We ran r2SCAN+rVV10 on Y₂SnTe₄ (space group C2/m) and found that its m_e*[100] is 0.23 m0, its electron effective mass m_e* along the b direction is 0.40 m0 and its electron effective mass perpendicular to the ab plane is 0.49 m0.
We ran PET-OMat-S (machine-learned potential) on TaF₃Cl (space group Pm3̄m) and found that its wavenumber of the lowest-lying optical phonon at the Brillouin zone centre (negative if imaginary) is -118.2 cm⁻¹.
We ran HSE06 with spin-orbit coupling where it matters, averaged at 300 K, over all directions on CsSb₅S₈ (space group Cm) and found that its direction-averaged hole mass from HSE06 is 1.36 m0.
We ran r2SCAN with HSE06 band edges on Oᵢ in uranyl oxide (space group Pm3̄m) (in equilibrium with the host's decomposition products) (remark: The perfect crystal gains by a distortion that a defect or a carrier set off in another calculation, so it is probably unstable at 0 K, and these numbers are for the undistorted form) and found that its ΔE_f(q = +2) with the Fermi energy at the VBM is 0.10 eV, its ΔE_f(q = +1) with the Fermi energy at the VBM is 0.39 eV, its ΔE_f(q = 0) with the Fermi energy at the VBM is 1.48 eV, its ΔE_f(q = -1) with the Fermi energy at the VBM is 4.36 eV and its ΔE_f(q = -2) with the Fermi energy at the VBM is 6.18 eV.
When electrons in RbPt2S3 (space group R-3m) is calculated with HSE06 + SOC, the Seebeck coefficient α for a doping density of 1e+18/cm³ at 900 K is -672 uV/K, the Seebeck coefficient α for a doping density of 1e+19/cm³ at 900 K is -474 uV/K, the Seebeck coefficient α for a doping density of 1e+20/cm³ at 900 K is -279 uV/K and the Seebeck coefficient α for a doping density of 1e+21/cm³ at 900 K is -102 uV/K.
We ran r2SCAN on VNi₂Cu (space group P4/mmm) and found that its electric field gradient (EFG) V_zz at vanadium nuclei is 0.72 ×10²¹ V/m², its quadrupole asymmetry parameter for vanadium is 0.00, its magnitude of C_Q(V) is 0.908 MHz, its highest nuclear quadrupole resonance frequency of vanadium is 0.195 MHz, its electric field gradient (EFG) V_zz at nickel nuclei is 1.00 ×10²¹ V/m² and its quadrupole asymmetry parameter for nickel is 0.00.
We ran r2SCAN with HSE06 band edges on Fᵢ in Ba₃AlF₉ (space group Pnma) and found that its ZPL (e⁻ capture at q = 0) is 6.72 eV, its lattice relaxation energy for electron capture by the 0 charge state is 2.64 eV, its free-to-bound emission peak (radiative electron capture, initial q = 0) is 4.08 eV and its luminescence band width at 300 K for capture of an electron by the defect with charge 0 is 0.99 eV.
When Pb₄SnS₃Se₂ (space group Imm2) (-3% equibiaxial strain in (100)) is calculated with PBEsol, the wavenumber of the lowest-lying optical phonon at the Brillouin zone centre (negative if imaginary) is -39.35 cm⁻¹.
When Ga₄P₃As (space group R3̄m) is calculated with r2SCAN, the mean atomic volume is 17.3 A^3/atom.
We ran r2SCAN on CoAl2Cr3S8 (space group R3m) (at 600 K) and found that its 3rd-order/2nd-order force ratio in percent for thermal displacements with classical statistics is 23, its % of heat-carrying phonon scattering from 4ph processes is 7 and its percent of lattice heat conduction due to interband phonon tunneling is 5.
We ran r2SCAN+rVV10 on AlVTe₂O₈ (space group P2₁/c) and found that its in-plane electron effective mass is 4.7 m0, its DOS effective mass m_d* of the conduction band is 5.0 m0, its effective density of states in the conduction band at 300 K is 2.8e+20 cm^-3, its energy difference between the first and second conduction bands is 0.00 eV, its hole effective mass is 7.8 m0 and its intralayer hole effective mass is 9.2 m0.
When CaYAsSe (space group R3m) (at 600 K) is calculated with r2SCAN+rVV10, the lattice contribution to the thermal conductivity along a within one grain of size 100 nm is 4.0 W/m-K, the b-axis κ_ph within one 100 nm crystallite is 4.0 W/m-K and the c-axis lattice thermal conductivity of a single 100 nm grain is 2.5 W/m-K.